Formula & Space group & Functional & Electron DOS effective mass [m_e] & Nc at 300 K [per cm³] & E(next same-spin CB) − E(lowest CB) [eV] & Valence-band hole effective mass [m_e] & Hole DOS effective mass [m_e] & Effective density of states in the valence band at 300 K [per cm³] \\
\hline
monoclinic Ti2O3 & C2/m, #12 & r²SCAN+U & 2.6 & 1e+20 & 0.39 & 15 & 16 & 1.6e+21 \\